{"formula": "tetragonal K2NiCl5 (potassium nickel chloride)", "sg": "I4mm, no. 107", "xc": "r²SCAN+U+rVV10", "electron mass (in the ab plane) [m_e]": 1.9, "electron mass (along c) [m_e]": 39}
{"formula": "rhombohedral LiCePo2", "sg": "R-3m, no. 166", "xc": "r²SCAN+rVV10", "sizes of spin moments (with spin-orbit coupling, Ce) [μB]": 1.06}
{"formula": "Pd2Cu2Ag2Au", "sg": "C2/m", "xc": "r2SCAN meta-GGA", "absorption of a small sphere in water (400 to 700 nm) [μm²/μm³]": 22, "absorption of a small sphere in water (700 to 1350 nm) [μm²/μm³]": 5.0}
{"formula": "PtHg4", "sg": "Im-3m", "xc": "r2SCAN meta-GGA", "plasma frequency [eV]": 3.32, "rms Fermi velocity [×10⁵ m/s]": 7.31, "resistivity times mean free path [×10⁻¹⁶ Ω m²]": 33.7}